Calculated properties

Formula & Space group & Method & Remark & Result \\
\hline
ordered Mg$_{0.75}$Cd$_{0.25}$O & R$\bar{3}$m & rSCAN & - & conventional cell volume (hexagonal axes, 24 atoms) 243.8 Å³ \\
AgInCr4S8 & F-43m & r2SCAN meta-GGA & - & unit cell volume 1075 Å³; number of atoms in the cell 56 \\
TlMn$_{4}$AsS$_{3}$ & Amm2 & r2SCAN meta-GGA & - & unit cell volume (18 atoms) 449.6 Å³ \\
Mn$_{3}$Si & Fm$\bar{3}$m & GGA-PBE & - & volume of the unit cell (16 atoms) 179.7 Å³ \\
ordered ZnS$_{0.875}$Se$_{0.125}$ & P3m1 & SevenNet-l3i5 (machine-learned potential) & - & unit cell volume (16 atoms) 330.7 Å³ \\
SrSmCuSe$_{3}$ & Cmcm & r2SCAN+rVV10 & - & unit cell volume (Z = 4) 594.2 Å³ \\
La$_{3}$Si$_{2}$C$_{2}$ & I4/mmm & r2SCAN meta-GGA & - & volume of the conventional unit cell 303.3 Å³; number of atoms in the cell 14 \\
Sr$_{3}$Ni$_{2}$Ga$_{9}$ & Immm & r2SCAN meta-GGA & - & unit cell volume 556.9 Å³; number of formula units Z 2; volume per atom 19.89 Å³ \\
FrRb$_{3}$I$_{4}$ & Cmmm & GGA-PBEsol & - & cell volume V (Z = 2) 818.6 Å³ \\
MgAl$_{2}$TeSe$_{3}$ & P2/m & r2SCAN+rVV10 & - & volume of the conventional unit cell 362.0 Å³; number of atoms in the cell 14 \\
AlB2-type HfB$_{2}$ & - & PET-MAD-S 1.6 (machine-learned potential) & - & unit cell volume (3 atoms) 29.35 Å³ \\
ZrHfS3Se & P3m1 & PBE+D3(BJ) & - & volume of the unit cell (6 atoms) 133.8 Å³; volume per atom 22.30 Å³ \\
TiHfCN & R3m & SCAN & - & cell volume (hexagonal axes, 12 atoms) 130.2 Å³ \\
CaHgO$_{2}$ & R$\bar{3}$m & r2SCAN+rVV10 & - & unit cell volume (hexagonal axes) 203.3 Å³; number of formula units Z 3 \\
TlAcSe$_{2}$ & Fm$\bar{3}$m & r2SCAN+rVV10 & - & cell volume (Z = 4) 440.6 Å³ \\
CoCu5Al4 & C2/m & EAM (force field) & - & unit cell volume (20 atoms) 293.8 Å³ \\
cubic CsSnBr$_{3}$ & Pm$\bar{3}$m & PBEsol+D3(BJ) & - & conventional cell volume 185.8 Å³; number of formula units Z 1 \\
Cd$_{6}$SeS$_{5}$ & P$\bar{6}$2m & HSE06 hybrid DFT & - & cell volume V 252.5 Å³; number of atoms in the cell 12 \\
MnB$_{2}$ & P6/mmm & MACE-MPA-0 (machine-learned potential) & not the ground state & volume of the unit cell (Z = 1) 21.43 Å³ \\
NbV6W5 & Immm & r2SCAN meta-GGA & - & cell volume (24 atoms) 350.4 Å³ \\
RuNi3GeSi3 & Pm & MACE-MPA-0 (machine-learned potential) & - & unit cell volume 103.6 Å³; number of formula units Z 1; volume per atom 12.95 Å³ \\
AlNb$_{3}$(PO$_{4}$)$_{6}$ & R3 & r2SCAN meta-GGA & - & volume of the conventional unit cell (hexagonal axes, Z = 3) 1411 Å³; volume per atom 13.83 Å³ \\
cubic RbBH$_{4}$ & F$\bar{4}$3m & optB86b-vdW & - & volume of the conventional unit cell 326.2 Å³; number of formula units Z 4; volume per atom 13.59 Å³ \\
L12 LaTl$_{3}$ & Pm$\bar{3}$m & DFT-LDA & - & cell volume 108.1 Å³; number of atoms in the cell 4; volume per atom 27.03 Å³ \\
TaRu$_{5}$ & Amm2 & r2SCAN meta-GGA & - & unit cell volume 170.3 Å³; number of formula units Z 2 \\
Sn$_{2}$Ge$_{7}$Si$_{3}$ & P3m1 & r2SCAN+rVV10 & - & unit cell volume (12 atoms) 286.3 Å³ \\
Hf$_{2}$C & R$\bar{3}$m & r2SCAN+D4 & - & unit-cell volume (hexagonal axes) 146.3 Å³; number of atoms in the cell 9; volume per atom 16.26 Å³ \\
Gd$_{2}$PuO$_{6}$ & Immm & r2SCAN+U & - & unit-cell volume (18 atoms) 231.8 Å³; volume per atom 12.88 Å³ \\
Na$_{2}$TlInF$_{6}$ & R3 & SevenNet-0 (machine-learned potential) & - & cell volume (hexagonal axes) 509.1 Å³; number of formula units Z 3; volume per atom 16.97 Å³ \\
CaLiPb & I4/mmm & GGA-PBEsol & - & unit cell volume (12 atoms) 316.7 Å³; volume per atom 26.39 Å³ \\
Na$_{2}$HgSnCl$_{6}$ & R3 & GGA-PBEsol & - & cell volume (hexagonal axes, Z = 3) 786.0 Å³ \\
ScGa$_{2}$AlN$_{4}$ & I$\bar{4}$ & r2SCAN-L & - & unit cell volume 190.7 Å³; number of formula units Z 2; volume per atom 11.92 Å³ \\